Calculated properties

HSE06+BSE gives SrPtTeO6 in P312 (-4.5% biaxial strain in the (0001) plane) an energy of the lowest bright exciton of 4.032 eV.
HSE06+BSE predicts that Li2PtH6 in Fm-3m (-2% uniaxial strain along [110]) has an energy of the lowest bright exciton of 4.695 eV and a refractive index at 589 nm with excitons of 2.270.
HSE06+BSE predicts that NaAgBaFeV<sub>2</sub>O<sub>8</sub> in P3m1, no. 156 (biaxial ε<sub>∥</sub> = +2%, (0001) plane) (remark: doubtful: a missing or small moment may come from starting with too little spin, or none) has an energy of the lowest bright exciton of 2.628 eV.
HSE06+BSE predicts that PdSeO<sub>4</sub> in C2/c, no. 15 has an energy of the lowest bright exciton of 2.893 eV.